r2SCAN meta-GGA run on Zr0.257Ce0.743O2 in Fm-3m, randomly mixed alloy finished: formation energy = -3.7 eV per atom
r2SCAN meta-GGA run on HfRhPdZn in I-4m2 finished: volume = 15 Å³ per atom
r²SCAN+rVV10 run on 1T-VSe2 in P-3m1 finished: states at the Fermi level = 0.45 per eV per atom
r²SCAN+rVV10 run on Ba2SeS6 in P-1 finished: energy above hull = 109 meV/atom, cohesive energy = 3.91 eV/atom, density = 3.66 g/cm³
r2SCAN meta-GGA run on MgTiIrGa in F-43m finished: elastic constant (C11) = 195 GPa, elastic constant (C12) = 145 GPa, elastic constant (C44) = 117 GPa
r²SCAN+rVV10 run on cubic TiC(100)/tetragonal LaOBr(001) junction (remark: this method failed a lab check: work of separation) finished: work of separation = 0.36 J/m²
r2SCAN meta-GGA run on SrZnTeO5 in C2/c (remark: elastically unstable) finished: elastic constant (C44) = 3.9 GPa, elastic constant (C55) = 68.8 GPa, elastic constant (C66) = 23.3 GPa, elastic constant (C15) = 60.6 GPa, elastic constant (C25) = 20.1 GPa, elastic constant (C35) = -4.5 GPa
r²SCAN with HSE06 band edges run on La3SbO3 in C2/m, vacant Sb site finished: zero phonon line (electron capture at charge +2) = 0.87 eV, relaxation energy (electron capture at charge +2) = 0.25 eV, mean phonon energy (electron capture at charge +2) = 35 meV, lower bound on the Huang Rhys factor (electron capture at charge +2) = 7.0, classical barrier to nonradiative capture (electron capture at charge +2) = 0.38 eV, emission peak if radiative (electron capture at charge +2) = 0.62 eV
r2SCAN meta-GGA run on LiYCu2P2 in P-3m1 finished: electron phonon coupling lambda = 0.11, three lowest branches share of lambda = 28 %, superconducting temperature = 0.00 K, superconducting temperature anisotropic = 0.00 K, Sommerfeld coefficient with phonon enhancement = 0.80 mJ/(K² mol of formula units), states of both spins at Fermi level = 0.05 per eV per atom
r2SCAN meta-GGA run on Sr7MgAl12O24Se2(11-20) surface in R3m finished: surface energy = 1.2 J/m²
r2SCAN meta-GGA run on BaGa2O4 in P6_322 (remark: has imaginary modes; without LO-TO splitting) finished: highest zone-center phonon frequency = 874 cm⁻¹
r²SCAN+rVV10 run on C7H14ClN10NdO6 in P-1 (remark: 4f levels left out) finished: exfoliation energy = 33.5 meV/Å², exfoliation energy = 38 meV/atom, exfoliation energy without relaxing the layer = 44.2 meV/Å², layer ionisation energy = 6.04 eV
r²SCAN+D4 run on SiTeS in P-1 finished: shear modulus = 7 GPa, Young's modulus = 19 GPa
SCAN run on MnFe3 in R-3m (remark: doubtful: it includes the strain energy of another functional's geometry) finished: formation energy = 0.1 eV per atom
r²SCAN+rVV10 run on a-Si0.9B0.1O0.264N1.124 (remark: a learned potential made the glass) finished: density = 2.925 g/cm³, Young's modulus = 225.199 GPa, mean coordination of the cations = 3.903, mean bond length = 1.705 Å, formation energy = -1.352 eV/atom
r2SCAN meta-GGA run on Li3FeSi2O7 in P2_1 finished: net magnetic moment = 0.0 μB per atom